r2SCAN meta-GGA gives the Pd-In compound Pd$_7$In in I4/mmm, No. 139 (-4.5% [001] uniaxial strain) a mean transverse normal strain of 2.160 %.
HSE06 hybrid DFT predicts that Ge$_3$Si$_5$ in R3m, No. 160 (+1.6% [0001] uniaxial strain) has a mean transverse normal strain of -0.245 %.
r2SCAN meta-GGA gives ScAgSe2 in R3m (+1.5% uniaxial strain along [0001]) a mean transverse normal strain of -0.525 %.
DFT (PBEsol) gives wurtzite AlAs in P63mc (+2% uniaxial strain along [0001]) a mean transverse normal strain of -0.388 %.